According to r2SCAN, Zr4In (Imma) has a R at λ = 450 nm of 53 %, a R at λ = 550 nm of 54 %, a R at λ = 633 nm of 58 % and a R at λ = 650 nm of 57 %. According to r2SCAN, rhombohedral CHfSeTi (R3m) has a R at λ = 450 nm of 34 %, a R at λ = 550 nm of 38 %, a R at λ = 633 nm of 44 % and a R at λ = 650 nm of 44 %. According to r2SCAN, Ag6AlSb (P4/mmm) has a R at λ = 450 nm of 59 %, a R at λ = 550 nm of 64 %, a R at λ = 633 nm of 71 % and a R at λ = 650 nm of 73 %. According to r2SCAN, tetragonal CIn₂Nb₂Ti₄ (I4/mmm) has a R at λ = 450 nm of 52 %, a R at λ = 550 nm of 52 %, a R at λ = 633 nm of 53 % and a R at λ = 650 nm of 54 %. At the r2SCAN level, monoclinic BiCoZr₄ (P2₁/m) shows a R at λ = 450 nm of 50 %, a R at λ = 550 nm of 51 %, a R at λ = 633 nm of 51 % and a R at λ = 650 nm of 51 %. At the r2SCAN level, tetragonal Ca₂Ge₃Ni₄Sn (P4̄m2) shows a R at λ = 450 nm of 39 %, a R at λ = 550 nm of 54 %, a R at λ = 633 nm of 62 % and a R at λ = 650 nm of 63 %. According to r2SCAN, monoclinic PdPt₂Rh₈ (C2/m) has a R at λ = 450 nm of 77 %, a R at λ = 550 nm of 81 %, a R at λ = 633 nm of 82 % and a R at λ = 650 nm of 82 %. At the r2SCAN level, Cu3AgAl2 (C2/c) shows a R at λ = 450 nm of 62 %, a R at λ = 550 nm of 64 %, a R at λ = 633 nm of 64 % and a R at λ = 650 nm of 64 %.